{"compound": "MgCu4Sn-type Ni4MgGd", "method": "DFT-r2SCAN", "energy above hull [meV/atom]": 0.0, "cohesive energy [eV/atom]": 4.37, "states at Fermi level [per eV per atom]": 0.51, "unenhanced Sommerfeld coefficient [mJ/(mol K²)]": 7.26, "density [g/cm³]": 8.19}
{"compound": "Co2Sc3", "space_group": "C2/m, #12", "method": "DFT-r2SCAN", "energy above hull [meV/atom]": 105, "cohesive energy [eV/atom]": 4.44, "states at Fermi level [per eV per atom]": 0.56, "unenhanced Sommerfeld coefficient [mJ/(mol K²)]": 6.65, "density [g/cm³]": 4.64}
{"compound": "Cr3YBa2O8", "space_group": "P4/mmm, #123", "method": "r2SCAN+U", "energy above hull [meV/atom]": 80, "states at Fermi level [per eV per atom]": 0.12, "unenhanced Sommerfeld coefficient [mJ/(mol K²)]": 3.9, "density [g/cm³]": 6.08}
{"compound": "Sn3Pt2NiYGd2", "space_group": "Amm2, #38", "method": "DFT-r2SCAN", "energy above hull [meV/atom]": 1, "cohesive energy [eV/atom]": 5.23, "states at Fermi level [per eV per atom]": 0.29, "unenhanced Sommerfeld coefficient [mJ/(mol K²)]": 6.21, "density [g/cm³]": 10.5, "formation energy with spin-orbit coupling [eV/atom]": -1.003}
{"compound": "Al8Ga2Pd3", "space_group": "Cmmm, #65", "method": "DFT-r2SCAN", "energy above hull [meV/atom]": 88, "cohesive energy [eV/atom]": 3.99, "states at Fermi level [per eV per atom]": 0.20, "unenhanced Sommerfeld coefficient [mJ/(mol K²)]": 6.2, "density [g/cm³]": 5.14}
{"compound": "HfTiRh", "space_group": "P4/nmm", "method": "DFT-r2SCAN", "energy above hull [meV/atom]": 22, "cohesive energy [eV/atom]": 6.13, "states at Fermi level [per eV per atom]": 0.54, "unenhanced Sommerfeld coefficient [mJ/(mol K²)]": 3.81, "density [g/cm³]": 10.78, "formation energy with spin-orbit coupling [eV/atom]": -0.634}
{"compound": "InAu4Pd4", "space_group": "I4/mmm, #139", "method": "DFT-r2SCAN", "energy above hull [meV/atom]": 58, "cohesive energy [eV/atom]": 3.83, "states at Fermi level [per eV per atom]": 0.34, "unenhanced Sommerfeld coefficient [mJ/(mol K²)]": 7.20, "density [g/cm³]": 14.8, "formation energy with spin-orbit coupling [eV/atom]": -0.230}
{"compound": "Rh5Ni", "space_group": "Pmmm, #47", "method": "DFT-r2SCAN", "energy above hull [meV/atom]": 25, "cohesive energy [eV/atom]": 5.29, "states at Fermi level [per eV per atom]": 1.24, "unenhanced Sommerfeld coefficient [mJ/(mol K²)]": 17.52, "density [g/cm³]": 11.92}